Computed values

Task: estimate the r²SCAN result for Sr substituting for La in LaPdSi [P213] (1 in 8).
Answer: ΔE_sub 0.60 eV